Calculated properties

r2SCAN meta-GGA predicts that the (40-41) Nb4CN3 surface (No. 187) has a surface formation energy of 2.8 J m-2.

HSE06 hybrid DFT gives the (110) MgNiN surface (No. 123) (8.8 Å film) (remark: doubtful: it includes the strain energy of another functional's geometry) a surface formation energy of 0.8 J m-2.

PET-MAD-S 1.6 (machine-learned potential) gives the (10-11) Mg2In3 surface (No. 166) (11.5 Å film) a surface formation energy of 0.6 J m-2.

r2SCAN meta-GGA predicts that the (10-11) Ba4IrO6 surface (No. 167) (top layer half a plane of O, then half a plane of Ir, half a plane of O and Ba) has a surface formation energy of 1.0 J m-2.

r²SCAN+rVV10 predicts that the (101) AuPb3 surface (No. 121) has a surface formation energy of 0.6 J m-2.

r2SCAN meta-GGA predicts that the (11-20) layered LiRhO2 surface (No. 166) (7.6 Å film) has a surface formation energy of 2.3 J m-2.

r2SCAN meta-GGA gives the (110) Ba2AgInO4 surface (No. 123) (remark: may be polar) a surface formation energy of 1.2 J m-2.

r²SCAN+rVV10 predicts that the (110) LiMg2InTe4 surface (No. 82) has a surface formation energy of 0.6 J m-2.

DFT (PBEsol) gives the (210) La4Cu surface (No. 87) a surface formation energy of 0.9 J m-2.

r²SCAN+rVV10 gives the (0001) K4AgAsSe surface (No. 160) (remark: may be polar) a surface formation energy of 0.3 J m-2.

r²SCAN+rVV10 predicts that the (10-11) PtOsP8F24 surface (No. 160) has a surface formation energy of 0.1 J m-2.

r2SCAN meta-GGA predicts that the (0001) surface of Ca3Mg4 (P63/m) (5.4 Å film) has a surface formation energy of 0.6 J m-2.

r2SCAN meta-GGA predicts that the (111) Zr3P surface (No. 86) has a surface formation energy of 1.9 J m-2.

r²SCAN+rVV10 gives a (110)-oriented surface of diopside (CaMgSi2O6) (No. 15) a surface formation energy of 1.2 J m-2.

r²SCAN+SOC predicts that the (001) surface of V2Rh3 (Immm) (20.6 Å film) has a surface formation energy of 2.3 J m-2.

DFT (PBEsol) gives the (120) surface of TaNb11Si11B (Amm2) a surface formation energy of 2.0 J m-2.